Computed values

Task: estimate the r²SCAN result for GaPtTa (P6₃/mmc).
Answer: reflectance trough wavelength 480 nm and dip reflectivity R_dip 48 %